crystal  space group  system  functional  remark  adsorption energy of H2O on a metal or metalloid ion [eV]  adsorption energy of H2O on a metal or metalloid ion less that of NH3 [eV]
NdSb5O12  R-3m  (0001) face, on: cation  r2SCAN  with the H2O split  -0.77  -0.05